DFT results

r2SCAN predicts that Hf2ZrPd2Cu2As4 (Pm) has a states at Fermi level with spin-orbit coupling of 0.37 per eV per atom.

r2SCAN+rVV10 predicts that BiI3-type AmI3 (absolute temperature 300 K) has a lattice thermal conductivity (a) of 0.35 W/(m K), a lattice thermal conductivity (b) of 0.35 W/(m K) and a lattice thermal conductivity (c) of 0.23 W/(m K).

r2SCAN+SOC gives ReRh2 (Cmcm, orthorhombic) a volume of 14 Å³/atom.

r2SCAN gives CuNiScY (F-43m, cubic) a mean Bader basin volume (Y) of 15.2 Å³, a mean Bader basin volume (Sc) of 12.1 Å³, a mean Bader basin volume (Ni) of 23.2 Å³ and a mean Bader basin volume (Cu) of 21.9 Å³.

r2SCAN+rVV10 gives Cu2LaPd (Cmcm, orthorhombic) a bulk modulus of 91 GPa.

r2SCAN gives Ca2O6RhZr (P21/c, monoclinic) a volume of 12 Å³/atom.

r2SCAN predicts that Mn8Ru3W (P3m1, trigonal) has a largest spin moment within a sphere of 2.87 μB.

r2SCAN predicts that CuMg3PdY3Zn (P-6, hexagonal) has a resistivity rise at 300 K of 0.35 % per K, a resistivity at 77 K of 7.3 μΩ cm, a resistivity of 8nm wire along best of three axes at 300 K of 31 μΩ cm, a current weighted mean free path at 300 K of 4.6 nm, a Drude lifetime at 300 K of 9.0 fs and an electronic thermal conductivity by Wiedemann Franz at 300 K of 19 W/(m K).

r2SCAN gives ordered BeSn0.5Si0.5P2 (I-4, tetragonal) a formation energy of -0.4 eV/atom.

r2SCAN+rVV10 gives La2SbTe (P4/mmm, tetragonal) a mean interband ε2 from 800 to 2500 nm of 2.2.

r2SCAN+rVV10 predicts that N2Ti3(01-15) surface (R-3c, rhombohedral) has a work function of 3.3 eV.

r2SCAN with HSE06's shift predicts that a-Si0.77B0.23O1.302N0.389 (remark: a learned potential made the glass) has a computed Tauc gap of 5.622 eV and a refractive index at 633 nm of 1.582.

PBEsol predicts that the (10-10) surface of Ti3V2Ge3 (P63/mcm) has a surface energy of 2.2 J/m2.

r2SCAN predicts that CrIr2Sb2Sc (Pmn21, orthorhombic) has a states at Fermi level with spin-orbit coupling of 0.58 per eV per atom.

r2SCAN+U gives A-site-ordered perovskite Al4Mn3O12Y(211) surface (top layer O, then YAl (out of YMnAl2), O, O and O, from the bulk band edges) a surface ionization energy of 6.5 eV.

r2SCAN gives AlAu3Sr2Zn4 (P-4m2, tetragonal) a quadrupole coupling size (Al) of 5.77 MHz and a highest NQR line (Al) of 1.73 MHz.

r2SCAN gives LaCuGaAl2 (Imm2) a plasma frequency of 4.45 eV, a rms Fermi velocity of 7.16 ×10⁵ m/s, a resistivity times mean free path of 19.5 ×10⁻¹⁶ Ω m², a lowest plasma frequency of 3.86 eV, a highest plasma frequency of 4.84 eV and a resistivity times mean free path along best axis of 17.2 ×10⁻¹⁶ Ω m².

PBEsol+DMFT gives MnCo4Pt (P2/m) (+1.5% uniaxial strain along [100]) a largest lasting moment of a d shell in the paramagnet of 3.211 μB and a largest instantaneous moment of a d shell of 3.459 μB.

HSE06 + spin-orbit coupling gives electrons in the conduction band of O7P2Pd2 (C2/c, monoclinic) a Seebeck coefficient at 300 K (doping 1e+18 per cm³) of -611 μV/K, a Seebeck coefficient at 300 K (doping 1e+19 per cm³) of -413 μV/K, a Seebeck coefficient at 300 K (doping 1e+20 per cm³) of -224 μV/K and a Seebeck coefficient at 300 K (doping 1e+21 per cm³) of -89 μV/K.

r2SCAN+U predicts that CaCl6NaNp (P-31c, trigonal) has an electrons per atom (filled shells, Np 6d) of 1.6, an electrons per atom (filled shells, Np 5f) of 4.2, a band centre from the valence band top (filled shells, Np 5f) of -0.21 eV, an electrons per atom (filled shells, Cl 3p) of 5.6 and a band centre from the valence band top (filled shells, Cl 3p) of -3.05 eV.

In the lab, BaSe (cubic, Fm-3m) shows a surface ionisation energy of 4.7 eV (298 K, photoelectric threshold). r2SCAN+rVV10 predicts that BaSe(111) surface (Pm-3m, cubic) (top layer half a layer of Ba, then Se, from the bulk band edges) has a surface ionization energy of 3.7 eV.

r2SCAN + spin-orbit coupling gives electrons in the conduction band of antifluorite Mg2Pb (remark: The undoped crystal's own electrons and holes change the coefficient by 10 μV/K or more up to 10²⁰ per cm³ at 300 K, up to 10²⁰ at 600 K and up to 10²⁰ at 900 K, and the second set's often at heavier doping and lower temperature too. Those values hang on the overlap, and on giving electrons and holes the same relaxation time. r2SCAN can close a real gap. HSE06 gives these bands no gap) a Seebeck coefficient at 600 K (doping 1e+18 per cm³) of -76 μV/K, a Seebeck coefficient at 600 K (doping 1e+19 per cm³) of -80 μV/K, a Seebeck coefficient at 600 K (doping 1e+20 per cm³) of -103 μV/K and a Seebeck coefficient at 600 K (doping 1e+21 per cm³) of -80 μV/K.

r2SCAN gives Rb2SrCuF6 (I4/mmm) a nearest neighbours (Cu–F) of 1.89 Å, a nearest neighbours (Sr–F) of 2.35 Å and a nearest neighbours (Rb–F) of 3.08 Å.

r2SCAN gives Ag2CdSiSeS3 (Cm) an electron mass (at 2° from a) of 0.19 m_e, an electron mass (along b) of 0.20 m_e and an electron mass (at 2° from the normal to the ab plane) of 0.24 m_e.